Computed values

1. Sr$_{2}$PrSbO$_{6}$ [#14]: r²SCAN maximum polar LO phonon wavenumber 689 cm^-1
2. Y4Ti3O12 [P-1]: r²SCAN maximum polar LO phonon wavenumber 836 cm^-1
3. CsZnBP$_{2}$O$_{8}$ [#2]: r²SCAN maximum polar LO phonon wavenumber 1233 cm^-1
4. CaTi$_{2}$O$_{5}$ [#59]: r²SCAN maximum polar LO phonon wavenumber 969 cm^-1
5. MgTi2O5 [C2/c]: r²SCAN maximum polar LO phonon wavenumber 891 cm^-1
6. K$_{2}$AuSb [#63]: r2SCAN and r2SCAN+rVV10 maximum polar LO phonon wavenumber 191 cm^-1
7. SrHfGe$_{2}$O$_{7}$ [#5]: r²SCAN maximum polar LO phonon wavenumber 884 cm^-1
8. BaCu(SeO$_{3}$)$_{2}$ [#14]: r2SCAN and HSE06 maximum polar LO phonon wavenumber 851 cm^-1
9. meyerhofferite (CaB$_{3}$O$_{3}$(OH)$_{5}$·H$_{2}$O): r2SCAN and r2SCAN+rVV10 maximum polar LO phonon wavenumber 3749 cm^-1
10. SeO$_{2}$ (selenious anhydride) [#9]: r2SCAN and r2SCAN+rVV10 maximum polar LO phonon wavenumber 974 cm^-1
11. SiSeS [#65]: r2SCAN and r2SCAN+rVV10 maximum polar LO phonon wavenumber 606 cm^-1
12. PbAl$_{2}$S$_{4}$ [#66]: r²SCAN maximum polar LO phonon wavenumber 513 cm^-1
13. BaGaAlS4 [P4/nbm]: r2SCAN and r2SCAN+rVV10 maximum polar LO phonon wavenumber 501 cm^-1
14. Ba$_{4}$CaF$_{10}$ [#87]: r²SCAN maximum polar LO phonon wavenumber 365 cm^-1
15. Sn(SeO3)2 [Pa-3]: r²SCAN maximum polar LO phonon wavenumber 867 cm^-1
16. WMoSe$_{4}$ [#187]: r2SCAN and r2SCAN+rVV10 maximum polar LO phonon wavenumber 355 cm^-1
17. CoRuF$_{6}$ [#148]: r2SCAN+U and HSE06 maximum polar LO phonon wavenumber 673 cm^-1
18. InAl$_{3}$As$_{4}$ [#215]: r²SCAN maximum polar LO phonon wavenumber 382 cm^-1
19. C$_{4}$H$_{7}$CuNO$_{5}$ [#14]: r2SCAN+rVV10 and HSE06 maximum polar LO phonon wavenumber 3467 cm^-1
20. Ba$_{4}$NiO$_{6}$ [#167]: r2SCAN+U maximum polar LO phonon wavenumber 505 cm^-1
21. BaSn(PO4)2 [C2/m]: r²SCAN maximum polar LO phonon wavenumber 1202 cm^-1
22. Cu$_{6}$ZrWS$_{8}$ [#216]: r²SCAN maximum polar LO phonon wavenumber 431 cm^-1
23. AlPS$_{4}$ (aluminium thiophosphate) [#23]: r2SCAN and r2SCAN+rVV10 maximum polar LO phonon wavenumber 600 cm^-1
24. Bi$_{2}$MgTe$_{4}$ [#166]: r2SCAN and r2SCAN+rVV10 maximum polar LO phonon wavenumber 238 cm^-1
25. Cs$_{2}$Hg$_{3}$Ge$_{2}$S$_{8}$ [#2]: r2SCAN and r2SCAN+rVV10 maximum polar LO phonon wavenumber 407 cm^-1
26. FeSn(BO$_{3}$)$_{2}$ [#2]: r2SCAN+U and HSE06 maximum polar LO phonon wavenumber 1407 cm^-1
27. Ba4Zn3F14 [P-62m]: r²SCAN maximum polar LO phonon wavenumber 471 cm^-1
28. Ge$_{8}$Se$_{7}$S [#2]: r2SCAN and r2SCAN+rVV10 maximum polar LO phonon wavenumber 291 cm^-1